* Sc$_6$Ni$_3$PtCu$_6$ intermetallic (P$\bar{6}$): r2SCAN unit cell volume 255.7 Å³, number of atoms in the cell 16, volume per atom 15.98 Å³
* S$_4$TeZr (C2/m): PET-OMAD-S+D3(BJ) (machine-learned potential) conventional cell volume (12 atoms) 258.1 Å³
* rock-salt BrNa: r2SCAN volume of the conventional unit cell 210.6 Å³, number of atoms in the cell 8, volume per atom 26.33 Å³
* Ba$_2$ISb (P4/mmm): revPBE+D3(BJ) unit cell volume (Z = 1) 174.6 Å³, volume per atom 43.65 Å³